## monolayer MoSi2N4 stacked on monolayer BiTeI
HSE06 with r2SCAN's spin-orbit shift results
computed band gap Eg of MoSi2N4: 2.40 eV